Simulation summary

orthorhombic AlGaN$_{2}$(100) [wurtzite (11-20)]/orthorhombic TiP$_{2}$S$_{6}$(100) interface by r2SCAN+rVV10 → work of separation 0.64 J/m^2, shortest nearest-neighbour distance across the interface 1.67 Å, potential step due to the interface dipole -0.51 eV
cubic InSb(110)/B1 NaH(100) interface by r2SCAN+rVV10 → work of separation 0.336 J/m^2, shortest nearest-neighbour distance across the interface 1.92 Å, potential step due to the interface dipole 1.68 eV
I-42d AgGaS2(110) on Fddd InOF(100) by r2SCAN+rVV10 → work of separation 1.54 J/m^2, shortest nearest-neighbour distance across the interface 1.94 Å, potential step due to the interface dipole -0.473 eV
face-centered cubic Au(100)/orthorhombic Ba$_{2}$PdF$_{6}$(111) interface, coincidence cell 2 by r2SCAN+rVV10 (remark: this method failed a lab check: work of separation) → work of separation 0.321 J/m^2
interface between NiAl(110) and C(110) (diamond type) by r2SCAN+rVV10 (remark: this method failed its lab check) → work of separation 3.87 J/m^2, adhesion energy W$_{ad}$ (capped at twice the metal's surface energy) 3.87 J/m^2, equilibrium contact angle 20 degrees
tetragonal BiOBr(001)/tetragonal PrOBr(001) interface by r2SCAN+rVV10 → work of separation 0.406 J/m^2, shortest nearest-neighbour distance across the interface 3.64 Å, potential step due to the interface dipole -0.210 eV
cubic Co$_{2}$MnSi(110)/palmierite-type Ba$_{3}$V$_{2}$O$_{8}$(01-12) interface by r2SCAN+rVV10 (remark: this method failed a lab check: work of separation) → work of separation 0.81 J/m^2
hexagonal Cr$_{2}$AlC(0001)/cubic ZrO$_{2}$(111) interface by r2SCAN+rVV10 (remark: this method failed a lab check: work of separation) → work of separation 2.20 J/m^2